Compound & Symmetry & System & Method & Result \\
\hline
monoclinic Ba3In2O16P4 & P21/c, #14 & - & HSE06 & electronic dielectric constant 2.86; real part of the refractive index 1.69; birefringence Δn 0.015; R (below E_g) 0.066; electronic polarizability volume 32.3 Å³ per formula unit \\
orthorhombic Ca5Ga6O14 & Cmc21, #36 & - & r2SCAN & electron DOS effective mass 0.40 mₑ; effective conduction band density of states (300 K) 6.3e+18 per cm³; gap to the next-higher conduction band 1.30 eV; effective mass of holes 4.7 mₑ; hole DOS mass m_dh 7.9 mₑ; N_v at 300 K 5.6e+20 per cm³ \\
La2PdAu3Ge4 & P4mm & (112) surface, ending in half a plane of Au over PdGe and, on the other side, ending in half a plane of Au over Ge & r2SCAN & averaged surface energy E_surf 1.02 J m-2; mean surface stress (f_xx + f_yy)/2 (tension positive) 1.3 N/m \\
K2TaO3F & I4mm & - & r2SCAN & volume 15.3 A^3/atom \\
monoclinic AmO6PtSr2 & P21/c, #14 & - & r2SCAN & shortest Pt–O bond length 2.02 Å; shortest Am–O bond length 2.17 Å; shortest Sr–O bond length 2.53 Å \\
rhombohedral BiCuRb5Sb & R3m, #160 & - & r2SCAN & volume 41.1 A^3/atom \\
rhombohedral AgAlAu4Mg2 & R-3m, #166 & - & r2SCAN & EFG V_zz (Mg) 0.31 ×10²¹ V/m²; asymmetry parameter of the electric field gradient at Mg 0.00; magnitude of e²qQ/h at the Mg site 1.51 MHz; highest zero-field quadrupole resonance frequency of the Mg nuclei 0.453 MHz; EFG V_zz (Ag) -0.49 ×10²¹ V/m²; asymmetry parameter of the electric field gradient at Ag 0.00 \\
monoclinic RhSbSn & P21/c, #14 & - & r2SCAN & magnitude of e²qQ/h at the Sb site 230 MHz; highest zero-field quadrupole resonance frequency of the Sb nuclei 62.4 MHz \\